First-principles data

Ru₂Mo₃V₄ (space group P3̄m1, No. 164); LDA; density of states within about 0.2 eV of the Fermi level 0.735 states/eV per atom
Ba6AsS3Cl2 (space group C2/m); r²SCAN+rVV10; nearest neighbours (Ba–S) 3.14 Å; nearest neighbours (Ba–As) 3.21 Å; nearest neighbours (Ba–Cl) 3.28 Å
Ba2Pd6AuSb (space group C2/m); r2SCAN; interband ε2 (3 eV) 10; interband ε2 (5 eV) 4.1
NaNpO₅C (space group Pmn2₁, No. 31); r²SCAN+U; sizes of spin moments (with spin-orbit coupling, Np) 1.50 μB; net spin moment (with spin-orbit coupling) 1.93 μB per formula unit
HfTiNi2Ge4 (space group P4mm); r2SCAN; mean Bader charge (Hf) 1.60 e; mean Bader charge (Ti) 1.38 e; mean Bader charge (Ni) -0.30 e; mean Bader charge (Ge) -0.60 e
crystalline CrNi/a-ZrO₂ stack; r²SCAN with HSE06 band edges (remark: a learned potential made the glass; doubtful); hole barrier 3.625 eV
ThCr2Si2-type Ni₂LaAs₂, +1.5% biaxial strain in the (001) plane; PBEsol; density of states within about 0.2 eV of the Fermi level 0.410 states/eV per atom; energy relative to the unstrained cell 3.985 meV/atom; mean in-plane stress, positive in tension 2.527 GPa
zinc-blende GaAs (space group F-43m), C on As's site next to Mg on Ga's site; HSE06; net spin moment (charge -2) 0 μB
CuPd₆W (space group P4/mmm, No. 123); r2SCAN; colour CIELAB (L*) 85; colour CIELAB (a*) 2; colour CIELAB (b*) 2; colour CIELAB (C*) 3
Bi₄Se₃S₃ (space group Pmc2₁, No. 26); r²SCAN+rVV10; highest phonon frequency 280 cm-1; mean phonon frequency 129 cm-1; Debye temperature of the mean phonon frequency 247 K; widest phonon gap 0 cm-1; zero point energy 23.9 meV/atom; isochoric specific heat at 298 K 0.205 J/(g K)
(110) Bi₃Te₂Se₂ surface (space group C2/m, No. 12), 12.5 Å film; PBEsol; work function 4.22 eV
CaBaGeO₄ (space group P2₁/m, No. 11), hole carriers; HSE06 with spin–orbit coupling; highest power factor over relaxation time (300 K) 14 ×10¹⁰ W/(m K² s); highest power factor over relaxation time (600 K) 18 ×10¹⁰ W/(m K² s); highest power factor over relaxation time (900 K) 19 ×10¹⁰ W/(m K² s)
Sn₂V₃Nb₃ (space group Pmm2, No. 25); r2SCAN; calculated band gap with spin-orbit coupling 0.00 eV
ZnHg₃Te₄ (space group Amm2, No. 38), at 1 GPa; PBEsol; calculated band gap 0.00 eV
Co₃W (space group P6̄m2, No. 187); r2SCAN; largest spin moment within a sphere 1.98 μB
Al₂CaSrSi₂N₆ (space group P1, No. 1); r2SCAN; static dielectric constant 12.1
CdZn3O4 (space group I-42m), (100) surface, 11.7 Å film; HSE06; surface energy 1.98 J/m²
Cr₀.₀₈₃Bi₁.₉₁₇Te₃ (space group R3̄m, No. 166), configurationally random alloy; HSE06; calculated band gap 0.93 eV
elpasolite CrNaRb₂F₆; r²SCAN+U; nearest neighbours (Cr–F) 1.92 Å; nearest neighbours (Na–F) 2.28 Å; nearest neighbours (Rb–F) 2.97 Å
Zr₅Sc₄C₈ (space group P1̄, No. 2); r2SCAN; bulk modulus 158 GPa
ZnO, F–In complex (F_O–In_Zn); HSE06; transition level above valence band (+2/0) 2.43 eV; transition level below conduction band (+2/0) 0.10 eV
HgCd2O3 (space group R-3m); r2SCAN; electron Frohlich coupling 0.691; electron polaron binding 34 meV; electron polaron mass 0.22 m_e; mean longitudinal polar phonon 49 meV
Co₉Nb₂La (space group R3̄m, No. 166); r2SCAN; resistivity times mean free path along worst axis 17.1 ×10⁻¹⁶ Ω m²; spin polarisation of current 27 %
CuK₂RbCs₂Sb₂ (space group R3̄m, No. 166); HSE06; calculated band gap 1.77 eV